Simulation summary

Crystal  Symmetry  Theory  Remark  Result
Cd4PbSe4Te  Cm  PET-MAD-S 1.6+D3(BJ) (machine-learned potential)  -  cell volume 614.5 Å³; number of atoms in the cell 20
Lu4S3O4  Amm2  SCAN+rVV10  -  cell volume (Z = 2) 344.3 Å³; volume per atom 15.65 Å³
C2Mo3N4Nb3  P-3m1  PET-MAD-S 1.6 (machine-learned potential)  -  cell volume (Z = 1) 128.5 Å³
MoP2Ti  P-3m1  SOGGA  -  cell volume 56.65 Å³; number of atoms in the cell 4
N2ScY  C2  DFT-PBEsol  -  cell volume (Z = 6) 305.1 Å³; volume per atom 12.71 Å³
C7H8S  P21  HSE06+D3  -  cell volume 338.8 Å³; number of formula units Z 2
DyPdTl  P-62m  DFT-PBE  -  cell volume (9 atoms) 203.0 Å³; volume per atom 22.56 Å³
Ca3Al3Sn2TaO14  P321  DFT-HSE06  -  cell volume (Z = 1) 295.5 Å³
HfPtTe6Zr  P3m1  r2SCAN+rVV10  -  cell volume (Z = 1) 263.5 Å³
AlHfNaO4  I-4  DFT-PBEsol  -  cell volume (14 atoms) 227.4 Å³
Cs3I4La3Si2  Cc  DFT-PBE  -  cell volume 2213 Å³; number of formula units Z 4
Mo4Zr  I4/m  DFT-r2SCAN  -  cell volume (10 atoms) 167.2 Å³
fluorite-type O2Sn  Fm-3m  DFT-PBE  -  cell volume (Z = 4) 136.0 Å³
BaLu2NiO5  Immm  DFT-HSE06  -  cell volume 238.8 Å³; number of atoms in the cell 18; volume per atom 13.27 Å³
AlB2N3  Cm  rev-vdW-DF2  -  cell volume (12 atoms) 104.7 Å³; volume per atom 8.725 Å³
Al6Co4NbTa  I4/mmm  PET-OMAD-S (machine-learned potential)  -  cell volume (24 atoms) 309.9 Å³; volume per atom 12.91 Å³
TiNb3C2N2  P4/mmm  DFT-PBEsol  -  cell volume (8 atoms) 83.93 Å³; volume per atom 10.49 Å³
Ta3V  P4/mmm  HSE12  -  cell volume (Z = 1) 67.78 Å³
Tl2TeF  C2/m  r2SCAN+rVV10  -  cell volume 462.2 Å³; number of atoms in the cell 16
Al2Ga2O8Si  C2/m  DFT-PBEsol  -  cell volume 264.1 Å³; number of formula units Z 2
CrLaO6SrTa  P21  DFT-r2SCAN  -  cell volume 263.8 Å³; number of formula units Z 2
Ca4O9V2  P-1  r2SCAN+U  -  cell volume (30 atoms) 457.2 Å³; volume per atom 15.24 Å³
As2HgNa2Rb2  R-3m  DFT-HSE06  -  cell volume (hexagonal axes) 763.2 Å³; number of formula units Z 3; volume per atom 36.34 Å³
Mn2Sn2Y  I4/mmm  DFT-r2SCAN  not the ground state  cell volume 225.5 Å³; number of atoms in the cell 10; volume per atom 22.55 Å³